Computed values

[r²SCAN+U] MoO3 in P63/mcm: shear elastic modulus = 57 GPa, modulus of elasticity in tension = 145 GPa
[PBEsol] SmCo3B2 in #191: shear elastic modulus = 125 GPa, modulus of elasticity in tension = 315 GPa
[r²SCAN] olivine-type lithium magnesium orthophosphate: shear elastic modulus = 66 GPa, modulus of elasticity in tension = 161 GPa
[r²SCAN] LaPd5Si2 in Immm: shear elastic modulus = 53.1 GPa, modulus of elasticity in tension = 142 GPa, Poisson's coefficient ν = 0.33, mass per unit volume = 8.88 g cm⁻³, hydrostatic bulk modulus = 141 GPa, universal anisotropy index A^U = 0.53
[PBEsol] Co2PdS4 in Imma: shear elastic modulus = 52 GPa, modulus of elasticity in tension = 139 GPa
[r²SCAN] RhZn4 in I4/m: shear elastic modulus = 44 GPa, modulus of elasticity in tension = 120 GPa
[r²SCAN] Mo2Ir3Zn in #123: shear elastic modulus = 152 GPa, modulus of elasticity in tension = 387 GPa, Poisson's coefficient ν = 0.27, mass per unit volume = 16 g cm⁻³, hydrostatic bulk modulus = 284 GPa, universal anisotropy index A^U = 0.50
[r²SCAN+rVV10] Sr3SnS4 in #25: shear elastic modulus = 29.9 GPa, modulus of elasticity in tension = 75.2 GPa, Poisson's coefficient ν = 0.26, mass per unit volume = 3.96 g cm⁻³, hydrostatic bulk modulus = 51.8 GPa, universal anisotropy index A^U = 1.1